Computed values

1. AgPSe3 (C2/m): r2SCAN+rVV10 distance to the convex hull 15 meV/atom, cohesive energy 3.06 eV per atom, D_calc 5.32 g/cc
2. C16H16N2O3S (P-1): r2SCAN+rVV10 distance to the convex hull 210 meV/atom, cohesive energy 4.96 eV per atom, D_calc 1.47 g/cc
3. PbY2Br2 (R-3m): r2SCAN+rVV10 distance to the convex hull 22 meV/atom, cohesive energy 4.43 eV per atom, D_calc 5.77 g/cc, heat of formation with spin-orbit effects included -1.493 eV per atom
4. RbMgSbS3 (P21/m): r2SCAN+rVV10 distance to the convex hull 84 meV/atom, cohesive energy 3.51 eV per atom, D_calc 3.09 g/cc, heat of formation with spin-orbit effects included -1.060 eV per atom